Calculated properties

EAM (force field) gives MoNi (P2₁/m) a cell volume V (4 atoms) of 55.70 Å³.

SOGGA11 predicts that FePt₅ (Cmmm) has a unit-cell volume (12 atoms) of 178.2 Å³.

LDA gives SrPdGe₃ (Fmm2) a conventional cell volume of 392.9 Å³ and a number of atoms in the cell of 20.

Stillinger-Weber (force field) gives Hg₅S₃Se₂ (R3m) a volume of the unit cell (hexagonal axes) of 788.0 Å³ and a number of atoms in the cell of 30.